Simulation summary

When the Y 3d core level of LaY7O12 [I212121] (reference: yttrium, in space group 194) is calculated with r²SCAN, the binding energy below the valence band edge is 154.75 eV, the BE shift is -1.05 eV, the initial-state core-level shift is -3.47 eV and the final-state contribution to the CLS is 2.43 eV.
When Ti$_4$SiC$_2$Sb [P-6m2, hexagonal] is calculated with r²SCAN, the formation energy is -0.83 eV atom⁻¹.
When Si$_{40}$C$_{19}$N$_{30}$H$_{11}$ glass (mass density 2.540 g cm⁻³) is calculated with r²SCAN with HSE06's shift (remark: a learned potential made the glass; this method failed a lab check: refractive index), the index of refraction (n) for 633 nm light is 2.305.
We ran r²SCAN+rVV10 on TlBr$_4$ [C2/m, monoclinic] and found that its formation energy is -0.41 eV atom⁻¹.
When Sr$_2$MnZrS$_5$ [Cmc2$_1$, orthorhombic] is calculated with r²SCAN, the pressure derivative of the band gap is -111 meV/GPa, the calculated derivative of the band gap with respect to ln V is 4.70 eV, the calculated volume deformation potential of the minimum direct band gap is 3.84 eV, the d(log moment)/d(log volume) is 0.12 and the bulk modulus −V(∂P/∂V) is 42.4 GPa.
We ran r²SCAN on Cs2S2O3·H2O [C2/m] and found that its mean force-constant self-term for Cs is 34 N/m, its mean force-constant self-term for H is 262 N/m, its mean force-constant self-term for S is 586 N/m and its mean force-constant self-term for O is 382 N/m.
We ran r²SCAN on CuMgInTe$_3$ [Cm, monoclinic] and found that its ε$_∞$ (r2SCAN) is 8.51.
When Cs$_2$H$_2$As$_2$O$_7$ [C2/c, monoclinic] is calculated with r²SCAN, the conduction-band effective mass 16° off the bc-plane normal is 0.52 m_0, the electron effective mass along the b axis is 0.55 m_0 and the electron effective mass m$_e$* at 16° from c is 0.59 m_0.